Nb1 W2 (Fd-3m); GGA-PBEsol; unit-cell volume (24 atoms): 411.8 Å³; volume per atom: 17.16 Å³
Ba1 Mn1 P2 V1 (I-4m2); PET-OMat-S (machine-learned potential); volume of the unit cell: 201.0 Å³; number of atoms in the cell: 10
Al1 Cu3 Nb1 (Cmcm); GGA-PBEsol; unit cell volume: 265.6 Å³; number of formula units Z: 4
As1 Ga6 N1 P4 (P3m1); r²SCAN; unit cell volume (Z = 1): 229.7 Å³; volume per atom: 19.14 Å³